DFT results

Crystal & Symmetry & Functional & Result \\
\hline
Cd2Hg4Se3S3 & P1 & DFT (PBEsol) & volume of the unit cell (Z = 1) 321.8 Å³ \\
As$_{3}$S$_{6}$Sc & R3m & HSE06+D3(BJ) & volume of the unit cell (hexagonal axes) 581.7 Å³; number of formula units Z 3 \\
F$_{6}$Hg$_{2}$Si & P2$_{1}$2$_{1}$2$_{1}$ & r2SCAN+rVV10 & volume of the unit cell 512.3 Å³; number of formula units Z 4; volume per atom 14.23 Å³ \\
O$_{6}$Po$_{2}$Te & P$\bar{3}$m1 & r2SCAN meta-GGA & volume of the conventional unit cell 119.1 Å³; number of atoms in the cell 9 \\
AgAlPtRu & F$\bar{4}$3m & DFT (PBEsol) & unit cell volume 237.7 Å³; number of formula units Z 4 \\
Fr$_{2}$Hg$_{3}$Po$_{2}$ & C2/m & r2SCAN+rVV10 & volume of the conventional unit cell (Z = 2) 580.7 Å³ \\
C$_{5}$Ta$_{6}$ & C2/m & r2SCAN meta-GGA & unit cell volume 263.3 Å³; number of atoms in the cell 22 \\
MgMnSiO4 & Pnma & r2SCAN+U+rVV10 & cell volume (Z = 4) 306.9 Å³; volume per atom 10.96 Å³ \\
PbMnTeO6 & P312 & r2SCAN+U & volume of the conventional unit cell (Z = 1) 122.8 Å³ \\
Ca4AsSe2Cl & I4/mmm & PET-MAD-S 1.6 (machine-learned potential) & volume of the unit cell 418.9 Å³; number of formula units Z 2 \\
H$_{5}$LaSr & C2/m & r2SCAN meta-GGA & unit-cell volume 371.6 Å³; number of atoms in the cell 28 \\
rock-salt tantalum(IV) carbide & - & DFT (PBEsol) & unit cell volume (Z = 4) 87.75 Å³; volume per atom 10.97 Å³ \\
Ga$_{3}$InSe$_{6}$ & P$\bar{3}$m1 & r2SCAN+rVV10 & conventional cell volume 237.1 Å³; number of formula units Z 1 \\
NbNi$_{2}$ & Immm & r2SCAN meta-GGA & cell volume V 77.06 Å³; number of atoms in the cell 6 \\
Rh$_{2}$Ta & Cmmm & r2SCAN meta-GGA & cell volume V 179.3 Å³; number of formula units Z 4; volume per atom 14.94 Å³ \\
As$_{2}$Bi$_{4}$S$_{3}$ & P$\bar{3}$m1 & r2SCAN+rVV10 & conventional cell volume 237.4 Å³; number of atoms in the cell 9 \\
AgAu$_{5}$ & P4/mmm & r2SCAN+rVV10 & unit cell volume (6 atoms) 103.0 Å³ \\
MoS$_{4}$V & P$\bar{1}$ & r2SCAN+rVV10 & volume of the unit cell (Z = 1) 105.0 Å³; volume per atom 17.50 Å³ \\
CH$_{3}$SiNO & Pnma & rVV10 & cell volume (Z = 4) 341.3 Å³ \\
Cu$_{4}$GaTb & Cmmm & r2SCAN meta-GGA & volume of the unit cell 179.8 Å³; number of atoms in the cell 12; volume per atom 14.98 Å³ \\
B$_{2}$Ca$_{2}$O$_{7}$Si & P$\bar{4}$2$_{1}$m & SevenNet-0 (machine-learned potential) & conventional cell volume 250.1 Å³; number of atoms in the cell 24 \\
rock-salt ZrC & Fm-3m & rSCAN & unit cell volume (8 atoms) 104.1 Å³ \\
CCdFKO$_{3}$ & P$\bar{6}$m2 & r2SCAN meta-GGA & cell volume (7 atoms) 98.05 Å³ \\
tetragonal O$_{3}$SrTc & - & r2SCAN meta-GGA & volume of the conventional unit cell (Z = 4) 247.4 Å³; volume per atom 12.37 Å³ \\
AlGa$_{2}$N$_{4}$Sc & P$\bar{4}$2m & DFT (PBEsol) & unit-cell volume 94.70 Å³; number of formula units Z 1 \\
CaAg2 & C2/m & DFT (PBEsol) & conventional cell volume (Z = 4) 267.1 Å³ \\
ordered Mg$_{0.5}$Zn$_{0.5}$TiO$_{3}$ & R3 & rigid-ion Morse (force field) & conventional cell volume (hexagonal axes) 313.9 Å³; number of atoms in the cell 30 \\
Co$_{4}$Fe$_{3}$Ga & Im$\bar{3}$m & r2SCAN meta-GGA & volume of the conventional unit cell 182.9 Å³; number of formula units Z 2; volume per atom 11.43 Å³ \\
MnZn & Pm$\bar{3}$m & optB88-vdW & unit cell volume (2 atoms) 26.24 Å³ \\
FeNi$_{5}$Pt$_{6}$ & Immm & r2SCAN meta-GGA & unit cell volume 318.0 Å³; number of formula units Z 2 \\
CaAgSn2 & Cmcm & r2SCAN meta-GGA & cell volume (16 atoms) 401.1 Å³ \\
CrB-type niobium monoboride & - & r2SCAN meta-GGA & unit cell volume 91.36 Å³; number of atoms in the cell 8; volume per atom 11.42 Å³ \\